YIn2Sn(111) [P4/mmm]
functional: RPBE
remark: on (111), C next to In, O to In and Y
barrier to splitting gaseous CO2 in RPBE: 0.926 eV
transition-state energy for splitting CO2 in RPBE: 0.93 eV

AsTeSe(20-1) [C2/m]
functional: RPBE
remark: on (20−1), C nearest to Te, O to As
barrier to splitting gaseous CO2 in RPBE: 2.533 eV
energy of CO2's fragments side by side in RPBE: 2.28 eV
transition-state energy for splitting CO2 in RPBE: 2.53 eV